Calculated properties

We ran r2SCAN+rVV10 on Mn₆GaGe (P6̄m2) and found that its cell volume V is 110.9 Å³ and its number of atoms in the cell is 8.
We ran r2SCAN meta-GGA on Mo2AlGe3 (P1) and found that its cell volume is 269.3 Å³ and its number of formula units Z is 3.
We ran optB88-vdW on Hf₃Ti₂NbN₆ (Amm2) and found that its volume of the conventional unit cell (24 atoms) is 264.1 Å³ and its volume per atom is 11.01 Å³.
When Co₅Ni₃B₄ (Amm2) is calculated with MACE-MPA-0 (machine-learned potential), the cell volume V (24 atoms) is 208.8 Å³ and the volume per atom is 8.698 Å³.
When eta-AuSn4 (Ccce) is calculated with SevenNet-l3i5 (machine-learned potential), the unit cell volume (20 atoms) is 526.7 Å³.
We ran r2SCAN meta-GGA on Ta₂ReSn (P4/nmm) and found that its unit cell volume is 152.6 Å³, its number of formula units Z is 2 and its volume per atom is 19.07 Å³.
When BaSrBi₂Cu₂S₆ (Amm2) is calculated with PET-OMat-S (machine-learned potential), the unit-cell volume is 569.7 Å³ and the number of atoms in the cell is 24.
When Pt₄NiAl₂Co₃ (Amm2) is calculated with PET-OMat-S (machine-learned potential), the unit cell volume (Z = 2) is 267.0 Å³.
We ran r2SCAN meta-GGA on Rb₂AgF₄ (I4/mmm) and found that its unit-cell volume (14 atoms) is 266.0 Å³.
When FePdTe₂ (Pc) is calculated with r2SCAN meta-GGA, the conventional cell volume (Z = 2) is 205.2 Å³ and the volume per atom is 25.65 Å³.
We ran r2SCAN+rVV10 on Cs₃Er₂YS₆ (C2/m) and found that its unit cell volume is 676.3 Å³ and its number of atoms in the cell is 24.
We ran r2SCAN+U on MgMn2Fe3O8 (Cm) and found that its cell volume is 307.4 Å³ and its number of atoms in the cell is 28.
We ran r2SCAN+rVV10 on Gd₂Hg (P6₃/mmc) and found that its conventional cell volume (Z = 2) is 163.9 Å³.
We ran GGA-PBEsol on tungsten disulphide (P4₂/mnm) and found that its unit cell volume (Z = 2) is 108.0 Å³ and its volume per atom is 18.00 Å³.
When paraguanajuatite (bismuth(III) selenide) is calculated with PET-OMat-S+D3(BJ) (machine-learned potential), the unit-cell volume (hexagonal axes) is 425.3 Å³, the number of formula units Z is 3 and the volume per atom is 28.35 Å³.
When CsAgH2I4 (I222) is calculated with r2SCAN+rVV10, the cell volume is 566.7 Å³, the number of atoms in the cell is 16 and the volume per atom is 35.42 Å³.
When Ba₃TiAl₂O₉ (P3̄m1) is calculated with r2SCAN meta-GGA, the volume of the conventional unit cell (Z = 1) is 183.8 Å³ and the volume per atom is 12.25 Å³.
We ran PBE+D3(BJ) on Cu₂TiP₂Cl₂ (Fmm2) and found that its conventional cell volume (Z = 4) is 557.4 Å³.
We ran r2SCAN+rVV10 on KNaLi₂Be₄P₄ (C2/m) and found that its unit cell volume is 391.6 Å³, its number of atoms in the cell is 24 and its volume per atom is 16.32 Å³.
When Hf₅Sn₃ (P6₃/mcm) is calculated with AM05, the cell volume V is 340.0 Å³, the number of atoms in the cell is 16 and the volume per atom is 21.25 Å³.
We ran DFT-LDA on RbNaS (P4/nmm) and found that its unit cell volume is 155.1 Å³ and its number of formula units Z is 2.
We ran GGA-PBE on ZrPtS₂Te₂ (Cm) and found that its unit cell volume is 619.7 Å³ and its number of formula units Z is 4.
When ScIn₂BN₄ (C2/m) is calculated with GGA-PBEsol, the unit-cell volume (Z = 2) is 172.8 Å³ and the volume per atom is 10.80 Å³.
When LaZnIn4 (P21/m) is calculated with r2SCAN meta-GGA, the volume of the conventional unit cell is 299.0 Å³, the number of atoms in the cell is 12 and the volume per atom is 24.92 Å³.